PBEsol run on K2CdGeSe4 (space group I-4, No. 82) (remark: without LO-TO splitting) finished: highest zone-center phonon frequency = 270 cm-1
r2SCAN+rVV10 run on P63/mmc Ti(0001)/P63/mmc Pt2Si3(0001) junction finished: work of separation = 4.40 J/m², shortest distance across = 2.48 Å, contact potential = 0.25 eV
r²SCAN run on Ag6ZnGa (space group P4/mmm, No. 123) finished: density of states within about 0.2 eV of the Fermi level = 0.305 states/eV per atom
r2SCAN and r2SCAN+rVV10 run on N2TeSe2 (space group C2/m) finished: static dielectric constant = 71.9
r2SCAN+rVV10 run on RbHgPaCl6 (space group P-31c, No. 163) finished: energy above hull = 105 meV/atom, cohesive energy = 3.74 eV/atom, density = 3.72 g/cm³, formation energy with spin-orbit coupling = -1.923 eV/atom
r²SCAN run on palmierite-type Ba3Nb2O8 (space group R-3m) finished: electron mass (in the ab plane) = 0.48 m_e, electron mass (along c) = 0.75 m_e
r2SCAN+rVV10 run on Ce4SbTe3 (space group I4/mmm, No. 139) finished: nearest neighbours (Ce–Sb) = 3.18 Å, nearest neighbours (Ce–Te) = 3.21 Å
HSE06 run on MgMn3Te4 (space group P-43m) (remark: not the ground state) finished: largest spin moment on one atom = 4.515 μB
r²SCAN run on CdSe2O5 (space group C2/c, No. 15) finished: depth of the self-trapped hole's level = 1.43 eV, hole self-trapping energy = 0.50 eV
PBEsol run on BaNbRhO6 (space group P312, No. 149) finished: net magnetic moment = 0.22 μB/atom
r²SCAN run on Nb6AlTe (space group Pm-3, No. 200) finished: mean on site force constant (Nb) = 142 N/m, mean on site force constant (Al) = 122 N/m, mean on site force constant (Te) = 180 N/m
r²SCAN run on Au8Ga2Sn (space group C2/m) finished: field gradient Vzz (Ga) = -4.97 ×10²¹ V/m², field gradient's asymmetry (Ga) = 0.57, quadrupole coupling size (Ga) = 20.5 MHz, highest NQR line (Ga) = 10.8 MHz, field gradient Vzz (Sn) = 12.8 ×10²¹ V/m², field gradient's asymmetry (Sn) = 0.53
r²SCAN run on CdNiC2O6 (space group R-3), +2% biaxial strain in the (0001) plane finished: lowest optical phonon at the zone centre (negative if imaginary) = 135.7 cm⁻¹
HSE06 with spin–orbit coupling run on Bi4MgO8 (space group P-1) finished: undoped conductivity over relaxation time (900 K) = 0.00036 ×10¹⁸ per Ω m s
HSE06 run on YPSe3S (space group P-1), interstitial H finished: transition level above valence band (+1/-1) = 1.61 eV, transition level below conduction band (+1/-1) = 0.54 eV
r²SCAN run on Ca2MgAu2In3 (space group Cm, No. 8) finished: mean Bader charge (Ca) = 1.39 e, mean Bader charge (Mg) = 1.44 e, mean Bader charge (Au) = -1.76 e, mean Bader charge (In) = -0.23 e
HSE06 run on ordered In1.5Ga0.5NAs (space group P3m1, No. 156) (remark: doubtful: it includes the strain energy of another functional's geometry) finished: formation energy = 0.03 eV/atom
HSE06 run on BiCrO4 (space group Fddd, No. 70) finished: sizes of the largest moments within atomic spheres (Cr) = 0.81 μB
BLYP run on MgSnTe2 (space group R-3m, No. 166) finished: calculated band gap = 0.00 eV
HSE06 run on K3CeSb2O6 (space group P-3m1) finished: sizes of the largest moments within atomic spheres (Ce) = 0.94 μB
r²SCAN run on Tm4Si2O7S3 (space group I41/amd, No. 141) finished: field gradient Vzz (Si) = 2.82 ×10²¹ V/m², field gradient's asymmetry (Si) = 0.93
r²SCAN run on NiGe (space group C2/m), (31-2) surface, ending in 2 Ge over Ni finished: tensile surface stress averaged over directions = 2.6 N/m
r2SCAN+rVV10 run on RbSeH·H2O (space group Cmc21, No. 36) finished: mean Bader charge (Rb) = 0.86 e, mean Bader charge (O) = -1.28 e, mean Bader charge (H) = 0.33 e, mean Bader charge (Se) = -0.57 e
r²SCAN run on Zn2ScSbO6 (space group R3, No. 146), absolute temperature 300 K finished: lattice thermal conductivity = 4.6 W/(m K), isotopically pure lattice thermal conductivity = 4.7 W/(m K), lattice thermal conductivity in 100 nm grains = 3.2 W/(m K), lattice thermal diffusivity = 1.6 mm²/s, isochoric heat capacity = 2.88 MJ/(m³ K), heat capacity weighted anharmonic linewidth percent of frequency = 2.7
r2SCAN+rVV10 run on PuTe2 (space group P4/nmm, No. 129) finished: states at Fermi level with spin-orbit coupling = 0.95 per eV per atom
HSE06 run on Cr3SBr7 (space group P3m1, No. 156) finished: calculated least direct gap = 2.72 eV
r²SCAN run on AuGaHfO3 (space group P21/c) finished: formation energy = -2.44 eV/atom
r²SCAN run on LaPdBeN (space group P4/nmm, No. 129) finished: absorption of a small sphere in water (400 to 700 nm) = 18 μm²/μm³, absorption of a small sphere in water (700 to 1350 nm) = 13 μm²/μm³
r²SCAN run on Pd5B (space group P21/c, No. 14) finished: volume = 13.8 Å³/atom
r²SCAN run on YAgCr2O8 (space group I-4m2, No. 119) finished: nearest neighbours (Cr–O) = 1.64 Å, nearest neighbours (Y–O) = 2.31 Å, nearest neighbours (Ag–O) = 2.36 Å
r²SCAN run on PtPd8 (space group I4/mmm, No. 139) finished: density of states within about 0.2 eV of the Fermi level = 2.002 states/eV per atom
Meep, on r2SCAN with the gap of HSE06 run on Al3Ti4Ta2NbO20 (space group Cm) finished: wire-grid extinction ratio at 193 nm = 48.8 dB, wire-grid transmittance at 193 nm = 28 %